According to HSE06 hybrid DFT, a Si–Ge defect pair (Si_i–Ge_Si) in diamond cubic elemental silicon has a metastable double donor level (+2/+1) above Ev of 0.72 eV, a metastable double donor level (+2/+1) below Ec of 0.42 eV, a metastable donor level (+1/0) above Ev of 0.53 eV and a metastable donor level (+1/0) below Ec of 0.62 eV.
At the r²SCAN + SOC level, holes in MgMo2O7 (P21/c) (remark: The holes are so heavy that they may hop rather than move in bands, which the calculation assumes) shows a maximum power factor divided by relaxation time at 300 K of 4.6 ×10¹⁰ W/(m K² s), a maximum power factor divided by relaxation time at 600 K of 5.3 ×10¹⁰ W/(m K² s) and a maximum power factor divided by relaxation time at 900 K of 5.5 ×10¹⁰ W/(m K² s).